Simulation summary

Compound; Space group; Case; Theory; Result
TaSi; Pnma, No. 62; +1% uniaxial strain along [001], other dimensions held; r2SCAN meta-GGA; lowest optical phonon at the zone centre (negative if imaginary) 95.90 cm⁻¹
MoP; P-6m2, No. 187; +3% biaxial strain in the (11-20) plane, other dimensions held; r2SCAN meta-GGA; lowest optical phonon at the zone centre (negative if imaginary) 346.8 cm⁻¹
BeCu2BrCl3; Cm; -1.6% biaxial strain in the (010) plane; r2SCAN meta-GGA; lowest optical phonon at the zone centre (negative if imaginary) 51.68 cm⁻¹
LaLuSe3; Pnma; -; r2SCAN meta-GGA; lowest optical phonon at the zone centre (negative if imaginary) 27.22 cm⁻¹
W2Mo2S7Se; P3m1; -; rVV10; lowest optical phonon at the zone centre (negative if imaginary) 16.71 cm⁻¹
GaSnO3; P-31m; -; r2SCAN meta-GGA; "lowest optical phonon at the zone centre (negative if imaginary) 113.3 cm⁻¹; mean lattice thermal conductivity at 300 K 30.46 W/(m K); lattice thermal conductivity across the c axis at 300 K 37.12 W/(m K); mean lattice thermal conductivity at 300 K with a single isotope of each element 31.38 W/(m K)"
SiTe2; Ibam, No. 72; -0.75% biaxial strain in the (001) plane; rVV10; lowest optical phonon at the zone centre (negative if imaginary) 48.75 cm⁻¹
ZrTe; P-6m2, No. 187; +0.8% biaxial strain in the (10-10) plane; PET-OMat-S (machine-learned potential); lowest optical phonon at the zone centre (negative if imaginary) 199.6 cm⁻¹
YNiSb; P63/mmc, No. 194; -; DFT (PBEsol); lowest optical phonon at the zone centre (negative if imaginary) -81.04 cm⁻¹
antifluorite Li2Te; Fm-3m; -; LC-ωPBE; lowest optical phonon at the zone centre (negative if imaginary) 267.6 cm⁻¹
Sn2BiSbS5; R3m, No. 160; -; rVV10; lowest optical phonon at the zone centre (negative if imaginary) 27.08 cm⁻¹
NbMoSi2; Imm2; -; PET-OMat-S (machine-learned potential); lowest optical phonon at the zone centre (negative if imaginary) 153.7 cm⁻¹